DFT results

r2SCAN gives rhombohedral Mg₂Ir₃Ge₂ (R3̄m) a unit cell volume (hexagonal axes, 21 atoms) of 332.2 Å³. r²SCAN+rVV10 predicts that triclinic C₇H₉NO₆S (P1̄) has a volume of the unit cell of 440.2 Å³ and a number of atoms in the cell of 48. mBEEF predicts that monoclinic CuAgGe₂N₂O₂ (Pm) has a cell volume (8 atoms) of 113.6 Å³. PBE gives In4Ga4Sb7As (Pm) a unit cell volume of 519.3 Å³, a number of formula units Z of 1 and a volume per atom of 32.46 Å³. PET-OMat-S (machine-learned potential) predicts that V2AlN (R-3m) has a unit-cell volume (hexagonal axes) of 143.8 Å³ and a number of formula units Z of 3. WC gives cubic BaSrCuAg (F4̄3m) a cell volume (16 atoms) of 440.9 Å³. HSE06+D3 gives antifluorite Na₂Te a unit-cell volume of 353.5 Å³ and a number of formula units Z of 4. r²SCAN+rVV10 predicts that rhombohedral UI₂F (R3m) has a unit cell volume (hexagonal axes) of 366.6 Å³ and a number of atoms in the cell of 12. LDA gives rhombohedral BeHgCd₂S₄ (R3m) a unit cell volume (hexagonal axes) of 518.0 Å³ and a number of formula units Z of 3. r²SCAN+U gives BaLaMnF7 (P212121) a cell volume (Z = 4) of 586.0 Å³. SevenNet-l3i5 (machine-learned potential) gives monoclinic TaNS (C2/m) (remark: doubtful: it relaxed to a cell whose proportions differ from the given one's by over 8%) a cell volume of 483.3 Å³, a number of atoms in the cell of 24 and a volume per atom of 20.14 Å³. HISS predicts that MgY2ScN (P4/mmm) has a volume of the conventional unit cell of 107.7 Å³ and a number of atoms in the cell of 5. MACE-MPA-0 (machine-learned potential) gives rhombohedral Ca₄CdPb₂ (R3̄m) a volume of the conventional unit cell (hexagonal axes) of 681.7 Å³, a number of formula units Z of 3 and a volume per atom of 32.46 Å³. r2SCAN gives rhombohedral Ba₃Ag₂Al₇ (R3̄m) a cell volume V (hexagonal axes) of 853.6 Å³ and a number of formula units Z of 3. MACE-MPA-0 (machine-learned potential) predicts that rhombohedral Cd₅S₃Se₂ (R3̄m) has a cell volume (hexagonal axes) of 659.0 Å³ and a number of formula units Z of 3. vdW-DF2 gives Mo3VS8 (P-6m2) a cell volume V (12 atoms) of 241.6 Å³ and a volume per atom of 20.13 Å³. r2SCAN predicts that rhombohedral Rb₂Os₃TaO₁₂ (R3̄m) has a cell volume V (hexagonal axes, Z = 3) of 798.1 Å³ and a volume per atom of 14.78 Å³. r2SCAN predicts that tetragonal La₂Rh₄Sb₃Te (P4̄m2) has a unit cell volume (Z = 1) of 219.8 Å³ and a volume per atom of 21.98 Å³. r2SCAN gives hexagonal HgAl₃ (P6̄m2) a unit cell volume of 71.60 Å³, a number of atoms in the cell of 4 and a volume per atom of 17.90 Å³. PBEsol predicts that cubic LiZn (Pm3̄m) has a volume of the unit cell (Z = 1) of 28.09 Å³ and a volume per atom of 14.04 Å³. rSCAN gives tetragonal AlBP₂ (P4̄m2) a unit cell volume (4 atoms) of 63.16 Å³. r²SCANh predicts that Fe2O(AsO4) (I41/amd) has a cell volume V (32 atoms) of 384.3 Å³ and a volume per atom of 12.01 Å³. r²SCAN+U+rVV10 gives monoclinic CuMnBr₃ (P2₁/m) a unit cell volume of 245.9 Å³, a number of atoms in the cell of 10 and a volume per atom of 24.59 Å³. BLYP gives C15 LuRh2 (Fd-3m) a conventional cell volume of 436.1 Å³ and a number of formula units Z of 8.